First-principles data

Calculations on a dilute As solute in PtGe2 (space group Pnnm) with r2SCAN (remark: it replaces Ge; with a chemical potential of 0.0 eV for the replaced atom) yield a heat of solution with respect to the pure elemental solute of -0.22 eV.
With r2SCAN+rVV10, we obtain for P-62m TaN(11-20) on P4/nmm NaMgAs(001) a shortest film–substrate distance of 2.33 angstrom.
With r2SCAN, we obtain for MgCo4In intermetallic (space group No. 216) an ε2^inter(0.5 eV) of 63, an ε2^inter(0.75 eV) of 34, an ε2^inter(1 eV) of 28, an ε2^inter(1.25 eV) of 21, an ε2^inter(1.5 eV) of 20 and an ε2^inter(2 eV) of 14.
Calculations on LaGa2 intermetallic (space group No. 141) with r2SCAN yield a Vzz at the La nucleus of -1.50 ×10²¹ V/m², a La quadrupolar asymmetry parameter ηQ of 0.00, a magnitude of CQ(La) of 7.46 MHz, a position of the highest-frequency peak in the lanthanum NQR spectrum of 1.60 MHz, a Vzz at the Ga nucleus of 0.86 ×10²¹ V/m² and a Ga quadrupolar asymmetry parameter ηQ of 0.87.
With DD-RSH-CAM, we obtain for Te on Cd's site in defect chalcopyrite CdAl2Te4 (space group I-4) (remark: further charges may be stable) a charge-state transition level (+1/+2) referenced to the VBM of 0.30 eV, a charge-state transition level (+1/+2) under the CBM of 2.59 eV, a charge-state transition level (0/+1) referenced to the VBM of 0.75 eV, a charge-state transition level (0/+1) under the CBM of 2.15 eV, a charge-state transition level (-2/0) referenced to the VBM of 1.77 eV and a charge-state transition level (-2/0) under the CBM of 1.12 eV.
With PET-MAD-S 1.6 (machine-learned potential), we obtain for In2BP3 (space group I-4m2) a lowest q = 0 optical phonon frequency ν_opt (minus sign if imaginary) of 60.61 1/cm.
With r2SCAN, we obtain for MgSiTeO6 (space group P-31c) a highest phonon frequency ω_max of 836 1/cm, a highest zone-centre LO frequency of 836 1/cm, a DOS-weighted average phonon frequency ωav of 469 1/cm, a Debye temperature θD from the average phonon frequency of 900 K, a width of the largest phonon bandgap of 25 1/cm and a zero-point energy (ZPE) of 87.3 meV atom⁻¹.
Calculations on Ag4In intermetallic (space group No. 62) with r2SCAN yield a D_calc of 9.95 g/cm³, an energy relative to competing phases of 21 meV atom⁻¹, a cohesive energy Ec of 2.80 eV atom⁻¹ and a density of states at the Fermi level of 0.30 per eV per atom.
Calculations on CdPb4Se3Te2 (space group No. 8) with r2SCAN yield a formation enthalpy of -0.58 eV atom⁻¹.
With PBEsol, we obtain for GaIn4P4Sb (space group No. 44) (at 6 GPa) a mean atomic volume of 23.9 Å^3/atom.
Calculations on B2CuO6Pb2 (space group No. 14) with r2SCAN yield a bulk modulus of 60 GPa.
With r2SCAN+rVV10, we obtain for the lanthanum gallium selenide La3GaSe6 (space group No. 36) a bulk modulus of 53 GPa.
With r2SCAN, we obtain for N2OTi2 (space group No. 139) a formation enthalpy of -2.18 eV atom⁻¹.
With r2SCAN+rVV10 shifted to the HSE06 gap, we obtain for the rubidium gold iodide RbAuI3 (space group No. 12) a RI (long-wavelength limit) of 2.99, a high-frequency dielectric constant ε∞ of 8.95, a birefringence Δn at long wavelengths of 1.220, a birefringence (λ = 589 nm) of 1.004 and a photon energy at which the direct absorption coefficient reaches 1 μm⁻¹ of 0.94 eV.
With r2SCAN, we obtain for RbKReH9 (space group Pnma) a mean atoms-in-molecules (AIM) charge on Rb of 0.83 e, a mean atoms-in-molecules (AIM) charge on K of 0.87 e, a mean atoms-in-molecules (AIM) charge on Re of 1.23 e and a mean atoms-in-molecules (AIM) charge on H of -0.33 e.
Calculations on CuMn2GeS4 (space group I-42m) (at 300 K) with r2SCAN yield a 3rd-order/2nd-order force ratio in percent for thermal displacements with classical statistics of 25, a 4ph percentage of the scattering rate of heat-carrying modes of 12 and a percentage of κ_lat carried by phonon coherences of 9.
With r2SCAN, we obtain for LaIrAl intermetallic (space group No. 62) a 11 component of the elastic stiffness tensor in Voigt notation of 145 GPa, a 12 component of the elastic stiffness tensor in Voigt notation of 93.9 GPa, a 13 component of the elastic stiffness tensor in Voigt notation of 68.4 GPa, a 22 component of the elastic stiffness tensor in Voigt notation of 146 GPa, a 23 component of the elastic stiffness tensor in Voigt notation of 96.9 GPa and a 33 component of the elastic stiffness tensor in Voigt notation of 123 GPa.
Calculations on the magnesium tin selenide Mg2SnSe4 (space group No. 121) with r2SCAN (remark: without LO-TO splitting) yield a highest Γ-point phonon frequency of 278 1/cm.
Calculations on N3OS2Sc6 (space group No. 12) with PBEsol yield a lowest q = 0 optical phonon frequency ν_opt (minus sign if imaginary) of 149.3 1/cm.
With r2SCAN, we obtain for CsRb2CdF5 (space group Immm) a number of electrons in occupied 2p states per F atom of 5.8 and a centre of gravity of the occupied F 2p states with respect to the top of the valence band of -1.33 eV.
Calculations on GeSe2Sn (space group No. 2) with SCAN+rVV10 yield a theoretical band-gap energy of 0.00 eV.
With r2SCAN + SOC, we obtain for the ruthenium hafnium silicide Ru2HfSi (space group No. 225) a SO split-off energy of 0.11 eV, a SOC-induced valence-band spin splitting of 0.00 meV, a valence-band spin-splitting coefficient α of 0.00 eV Å, a conduction band spin-splitting energy of 0.00 meV and a conduction-band spin-splitting constant α of 0.00 eV Å.
Measurements on InO4P (Cmcm) find a band gap of 3.8 eV. Calculations on InO4P (space group No. 141) with HSE06 yield a theoretical band-gap energy of 5.14 eV.
Calculations on PtZnAl2 intermetallic (space group No. 63) with r2SCAN yield a hyperbolic bandwidth of 0.00 eV and a ⟨ε2^inter⟩ (800–2500 nm) of 27.
Calculations on MgMn2O12Sb4 (space group No. 1) with r2SCAN+U yield a 11 component of the elastic stiffness tensor in Voigt notation of 131 GPa, a 12 component of the elastic stiffness tensor in Voigt notation of 76.9 GPa, a 13 component of the elastic stiffness tensor in Voigt notation of 99.5 GPa, a 22 component of the elastic stiffness tensor in Voigt notation of 151 GPa, a 23 component of the elastic stiffness tensor in Voigt notation of 83.2 GPa and a 33 component of the elastic stiffness tensor in Voigt notation of 184 GPa.
With r2SCAN, we obtain for a (001) slab of lanthanum scandium germanide LaSc3Ge2 (space group No. 129) a surface energy σ of 0.63 J/m².
Calculations on Y3PdPt2In3 intermetallic (space group No. 189) with r2SCAN yield an electron-phonon coupling parameter λep of 0.66, a proportion of the total e-ph coupling strength λ carried by the three lowest-lying branches of 22 %, a superconducting transition temperature of 2.8 K, a superconducting critical temperature Tc (anisotropic calculation) of 3.5 K, a McMillan superconducting critical temperature of 3.1 K and an Allen–Dynes Tc of 3.2 K.
Calculations on the hafnium nickel carbide Hf2NiC (space group No. 63) with r2SCAN yield a Vzz at the Ni nucleus of -9.70 ×10²¹ V/m², a Ni quadrupolar asymmetry parameter ηQ of 0.77, a magnitude of CQ(Ni) of 38.0 MHz, a position of the highest-frequency peak in the nickel NQR spectrum of 20.8 MHz, a Vzz at the C nucleus of -0.96 ×10²¹ V/m² and a C quadrupolar asymmetry parameter ηQ of 0.05.
With r2SCAN+rVV10, we obtain for the sodium rhenium bromide Na3ReBr8 (space group No. 21) an electronic density of states N(EF) with SO coupling of 0.37 per eV per atom.
With PET-OMat-S (machine-learned potential), we obtain for Mg2NiAl (space group P63/mmc) (-0.75% uniaxial strain along [1-100]) a mean atomic volume of 16.8 Å^3/atom.
With PET-OMAD-S+D3(BJ) (machine-learned potential), we obtain for the tungsten chloride WCl6 (space group No. 148) (at 8 GPa) a lowest q = 0 optical phonon frequency ν_opt (minus sign if imaginary) of 114.4 1/cm.
With r2SCAN, we obtain for LaCuF4 (space group P4/mmm) a formation enthalpy of -3.24 eV atom⁻¹.